First-principles data

DFT (r2SCAN) run on Fe3Mn6Si3O16 (space group #5) (remark: the magnetic order is undecided) finished: magnetic moment per formula unit = 0.00 μB
DFT-LDA run on gamma′-AlCo3 finished: total spin moment per formula unit = 3.96 μB
r2SCAN+rVV10 run on Tl3SiTe3 (space group #2) finished: magnetic moment per formula unit = 0.00 μB
hybrid DFT (HSE06) run on Mo4La3O16F (space group #2) finished: magnetic moment = 0.00 μB/formula unit
TPSS run on molybdenum rhenium telluride MoReTe4 (space group #187) (remark: another spin order may be lower) finished: magnetic moment per formula unit = 0.74 μB
DFT (r2SCAN) run on potassium tetrafluoroaurate (space group #140) finished: magnetic moment per formula unit = 0.00 μB
PBE+U run on sodium cobalt fluoride NaCo4F13 (space group #82) finished: magnetic moment per formula unit = 0.00 μB
r2SCAN+rVV10 run on CuHgSeCl (space group Pbam) finished: net moment = 0.00 μB/formula unit
r2SCAN+rVV10 run on francium americium iodide FrAmI3 (space group #63) finished: net moment per formula unit = 7.0 μB
DFT (r2SCAN) run on lutetium manganese gallium silicide Lu3Mn3Ga2Si (space group #189) finished: total spin moment = 0.00 μB per formula unit
DFT (r2SCAN) run on lanthanum thorium nitride La3ThN4 (space group #221) finished: magnetic moment = 0.00 μB/formula unit
PBEsol+SOC run on Ta2FeZn3 (space group R-3m) (remark: not the ground state) finished: net magnetic moment = 0.00 μB/formula unit